Computed values

| crystal | space group | theory | result |
|---|---|---|---|
| ordered YAgTe0.25Se1.75 | P3m1, No. 156 | r2SCAN | cell volume (16 atoms) 395.9 Å³ |
| C12H16N2O | P-1, No. 2 | r²SCAN+rVV10 | cell volume 533.8 Å³; number of formula units Z 2 |
| Ni2Pt5Si | Pbam, No. 55 | r2SCAN | unit-cell volume (Z = 2) 222.1 Å³; volume per atom 13.88 Å³ |
| MgY2Ni | Cmmm | r²SCAN+rVV10 | unit-cell volume 186.2 Å³; number of formula units Z 2 |
| Ag2BrCl | P3m1 | HSE06 | cell volume 118.0 Å³; number of formula units Z 1; volume per atom 29.49 Å³ |
| CsScTe2 | P63/mmc | r²SCAN+rVV10 | conventional cell volume (Z = 2) 282.8 Å³ |
| SrMnNiAs2 | I-4m2, No. 119 | PBEsol | conventional cell volume 184.5 Å³; number of atoms in the cell 10; volume per atom 18.45 Å³ |
| CsAuSe | Cmcm | LAK | conventional cell volume 458.0 Å³; number of atoms in the cell 12 |
| NaAu4Sb2 | R-3m, No. 166 | r2SCAN | unit cell volume (hexagonal axes, Z = 3) 479.4 Å³ |
| Ba4GaTe5 | C2/m, No. 12 | r2SCAN | volume of the conventional unit cell (40 atoms) 1706 Å³ |
| MgOs | P4/mmm | r2SCAN | unit cell volume 30.94 Å³; number of formula units Z 1 |
| C11b Cr2Al | - | TM | unit-cell volume 73.23 Å³; number of formula units Z 2 |
| Pd4Ag5 | C2/m, No. 12 | r2SCAN | unit cell volume (Z = 2) 291.3 Å³ |
| Na3LuF6 | R3, No. 146 | PET-MAD-S 1.6+D3(BJ) (machine-learned potential) | unit-cell volume (hexagonal axes) 412.9 Å³; number of formula units Z 3 |
| SeTe2 | P1, No. 1 | rVV10 | conventional cell volume (6 atoms) 195.1 Å³ |
| Pb2MgSnTe4 | R3m, No. 160 | PBEsol | cell volume V (hexagonal axes, 24 atoms) 744.1 Å³ |